Simulation summary

Formula & Symmetry & Functional & Remark & Result & observed \\
\hline
La$_3$Pd$_7$P$_4$ & C2/m & r2SCAN & - & density 8.20 g/cm^3 & - \\
AgPtSe$_2$ & I4$_1$/amd & r²SCAN+rVV10 & - & density 9.80 g/cm^3; energy relative to the most stable decomposition products 159 meV atom⁻¹; cohesive energy 3.85 eV per atom; density of states at the Fermi energy 0.35 per eV per atom & - \\
KCo$_2$S$_2$ & I4/mmm & r2SCAN & - & density 3.98 g/cm^3; cohesive energy 3.96 eV per atom; density of states at the Fermi energy 0.37 per eV per atom & - \\
Ti$_6$CoPd & I4/mmm & r2SCAN & - & density 6.030 g/cm^3; mean nearest-neighbor separation 2.690 angstrom; unit-cell edge length a 4.313 angstrom; unit-cell parameter c 13.40 angstrom; mean bond length between the Pd site and its 8 nearest neighbours 2.655 angstrom & - \\
NiCo$_2$O$_4$ (nickel cobaltite) & Imma & r²SCAN+U & - & density 5.91 g/cm^3 & NiCo2O4 (spinel, Fd-3m): density 6.015 g/cm³ (X-ray density) \\
MnRh$_3$Al$_2$ & P4/mmm & PBEsol & not the ground state & density 8.702 g/cm^3; mean nearest-neighbor separation 2.566 angstrom; unit-cell edge length a 2.985 angstrom; unit-cell parameter c 8.946 angstrom; Rh-site bond distance averaged over the first neighbor shell 2.720 angstrom & - \\
CsKSb$_2$O$_4$ & C2 & HSE06 & - & density 4.201 g/cm^3; mean nearest-neighbor separation 2.175 angstrom; unit-cell edge length a 7.910 angstrom; lattice parameter b 10.49 angstrom; unit-cell parameter c 5.540 angstrom; β angle of the conventional unit cell 124.4 ° & - \\
LiV$_2$O$_5$ & Cmc2$_1$ & r²SCAN+U & - & density 3.13 g/cm^3 & - \\
PbMnO$_3$ (lead manganite) & P2/c & r²SCAN+U+rVV10 & - & density 7.02 g/cm^3 & - \\
CuAuGa2Se4 & I-4 & r2SCAN & - & density 6.42 g/cm^3 & - \\
Ag$_3$SiO$_4$ & R3c & HSE06 & - & density 6.47 g/cm^3; energy relative to the most stable decomposition products 113 meV atom⁻¹ & - \\
Ho6TaO12 & R-3 & r2SCAN & - & density 8.96 g/cm^3; energy relative to the most stable decomposition products 15 meV atom⁻¹ & - \\
a-Fe-Co-B (18 at.% Co and 13 at.% B, balance Fe) & - & r2SCAN & a learned potential made the glass & density 7.660 g/cm^3; average coordination number 12.43; avg. bond length 2.502 angstrom; formation energy per atom 0.044 eV per atom & - \\
RaSiN$_2$ & I$\bar{4}$2d & r²SCAN+D4 & - & density 7.79 g/cm^3 & - \\
cubic boron arsenide & - & r2SCAN & - & density 5.20 g/cm^3; energy relative to the most stable decomposition products 19 meV atom⁻¹; cohesive energy 4.63 eV per atom & density 5.22 g/cm³ \\
a-W-Ca (22 at.% Ca, balance W) & - & r2SCAN & a learned potential made the glass; the alloy has partly unmixed & density 11.5 g/cm^3 & - \\
Ba2LaN2Br & P-3m1 & r²SCAN+rVV10 & - & density 5.88 g/cm^3; energy relative to the most stable decomposition products 44 meV atom⁻¹; cohesive energy 4.78 eV per atom & - \\
V$_2$Ru & I4/mmm & r2SCAN & - & density 8.52 g/cm^3; energy relative to the most stable decomposition products -10 meV atom⁻¹; cohesive energy 5.59 eV per atom; density of states at the Fermi energy 0.67 per eV per atom & - \\
Nd$_2$Ir$_2$O$_7$ (neodymium iridate) & Fd$\bar{3}$m & r2SCAN & - & density 9.28 g/cm^3; bulk modulus (K) 208 GPa & - \\
Pd2Pt5Hg2Bi4Te2 & R-3m & r2SCAN & - & density 13.18 g/cm^3; energy relative to the most stable decomposition products 80 meV atom⁻¹; cohesive energy 3.64 eV per atom; density of states at the Fermi energy 0.53 per eV per atom & - \\
Sr$_2$NiPdB$_2$N$_2$ & P$\bar{4}$m2 & PBEsol & - & density 5.95 g/cm^3; energy relative to the most stable decomposition products 16 meV atom⁻¹; density of states at the Fermi energy 0.11 per eV per atom & - \\
Zr$_2$BCl$_2$ & R$\bar{3}$m & vdW-DF3-opt2 & - & density 4.63 g/cm^3; energy relative to the most stable decomposition products -56 meV atom⁻¹; density of states at the Fermi energy 0.24 per eV per atom & - \\
Li$_2$HF & C2/m & PBEsol & - & density 1.753 g/cm^3; mean nearest-neighbor separation 1.988 angstrom; unit-cell edge length a 4.911 angstrom; lattice parameter b 8.486 angstrom; unit-cell parameter c 4.899 angstrom; β angle of the conventional unit cell 109.4 ° & - \\
melt-quenched amorphous zirconium niobium titanium oxide (Zr$_{0.5}$Nb$_{0.35}$Ti$_{0.15}$O$_{2.175}$) & - & r²SCAN+rVV10 & a learned potential made the glass & density 5.03 g/cm^3 & - \\
AcRuGe & P4/nmm & r2SCAN & - & density 9.22 g/cm^3; energy relative to the most stable decomposition products -17 meV atom⁻¹; cohesive energy 5.22 eV per atom; density of states at the Fermi energy 0.72 per eV per atom & - \\
NiIrAlGe2 & P4mm & r2SCAN & - & density 9.57 g/cm^3; energy relative to the most stable decomposition products 214 meV atom⁻¹; cohesive energy 4.93 eV per atom; density of states at the Fermi energy 0.27 per eV per atom & - \\
Mg$_2$InNbO$_6$ & R3 & PBEsol & - & density 5.223 g/cm^3; mean nearest-neighbor separation 1.993 angstrom; unit-cell edge length a 5.246 angstrom; unit-cell parameter c 14.10 angstrom; mean bond length between the In site and its 3 nearest neighbours 2.088 angstrom & - \\
melt-quenched amorphous niobium tantalum tellurium oxide (Nb$_{0.15}$Ta$_{0.05}$Te$_{0.8}$O$_{2.1}$) & - & r²SCAN+rVV10 & a learned potential made the glass & density 5.521 g/cm^3; Young's modulus of elasticity 49.713 GPa; mean cationic coordination number ⟨CN⟩ 4.385; avg. bond length 1.967 angstrom; formation energy per atom -1.492 eV per atom & - \\
CaLaMnTaO$_6$ & P2$_1$ & r²SCAN+U & - & density 6.60 g/cm^3; energy relative to the most stable decomposition products -22 meV atom⁻¹ & - \\
amorphous Fe61P23Ti9B7 & - & r2SCAN & a learned potential made the glass & density 6.511 g/cm^3; formation energy per atom -0.239 eV per atom & - \\
Ti$_2$Os$_3$Si & Cmmm & r2SCAN & - & density 13.82 g/cm^3; energy relative to the most stable decomposition products 31 meV atom⁻¹; cohesive energy 7.11 eV per atom; density of states at the Fermi energy 0.09 per eV per atom & - \\
Mg$_3$RhSn & Cmcm & PBEsol & - & density 5.07 g/cm^3; energy relative to the most stable decomposition products -1 meV atom⁻¹; density of states at the Fermi energy 0.43 per eV per atom & - \\